According to B3LYP, α-pentatantalum trisilicide has a unit cell volume of 518.1 Å³ and a number of atoms in the cell of 32.
At the PBEsol level, monoclinic Ge3V2Zr2 in No. 12 shows a unit cell volume of 232.8 Å³ and a number of atoms in the cell of 14.
According to r2SCAN, Ti3OsGa5 in P-62m has a conventional cell volume (9 atoms) of 142.1 Å³.
According to PBEsol, PbZn2CdSe2Te2 in Cm has a cell volume (16 atoms) of 433.2 Å³ and a volume per atom of 27.08 Å³.
According to r²SCAN+U, triclinic O33Sn8W8 in No. 1 has a volume of the conventional unit cell of 669.3 Å³, a number of formula units Z of 1 and a volume per atom of 13.66 Å³.
According to r²SCAN+rVV10, YCuNiS4 in P2/m has a volume of the conventional unit cell of 1303 Å³ and a number of atoms in the cell of 70.
According to PBEsol, tetragonal AgGeInO4 in No. 82 has a unit-cell volume of 226.8 Å³ and a number of formula units Z of 2.
According to optB88-vdW, Pt2BeGe in Fm-3m has a volume of the conventional unit cell (16 atoms) of 227.1 Å³ and a volume per atom of 14.19 Å³.
At the r2SCAN level, tetragonal AlCGaSc2 in No. 123 shows a unit cell volume (Z = 1) of 80.10 Å³.
According to PBE, tetragonal KNbO3 (potassium niobate) in No. 99 has a unit cell volume (5 atoms) of 67.59 Å³.
At the r2SCAN level, hexagonal AsC2ClMn4 in No. 187 shows a volume of the unit cell (Z = 1) of 97.47 Å³.
At the SevenNet-l3i5 (machine-learned potential) level, Pb2TiO4 in I4/mmm shows a volume of the conventional unit cell (Z = 2) of 202.9 Å³.